Task: estimate the r²SCAN result for Ba₂Au₄AlSi₃ (P4̄m2).
Answer: volume per atom 21.5 Å3/atom

Task: estimate the r²SCAN result for SrZn₂AsP (Pnma).
Answer: volume per atom 21.0 Å3/atom

Task: estimate the r²SCAN result for ZrIrCuAl (P-43m).
Answer: volume per atom 15.7 Å3/atom

Task: estimate the r²SCAN result for Ag4Al7 (C2/m).
Answer: volume per atom 16.3 Å3/atom